First-principles data

Compound & Symmetry & Functional & Computed band-gap energy [eV] \\
\hline
orthorhombic AgCu$_2$ & No. 63 & PBEsol+SOC & 0.00 \\